First-principles data

Sr$_3$ScRhO$_6$ (R$\bar{3}$c), neutral oxygen-site vacancy (VO), under oxygen-rich conditions by r2SCAN meta-GGA -> unrelaxed formation energy 5.39 eV, change of net moment 0.0 μB
Cu2BeSnSe4 (I-4), Sb on Sn's site by r²SCAN with HSE06 band edges -> unpaired electrons (charge +1) 0.00, unpaired electrons (charge 0) 1, unpaired electrons (charge -1) 0.00
Ba$_4$GeN$_4$ (P$\bar{1}$) by r2SCAN meta-GGA -> electron mass (at 28° from [1−11]) 0.86 m_e, electron mass (at 2° from [11−1]) 1.0 m_e, electron mass (at 19° from [011]) 1.4 m_e
ZrSnSi$_2$O$_7$ (C2) by r2SCAN meta-GGA -> energy above hull 100 meV/atom, cohesive energy 6.32 eV/atom, density 4.47 g/cm³, formation energy with spin-orbit coupling -2.842 eV/atom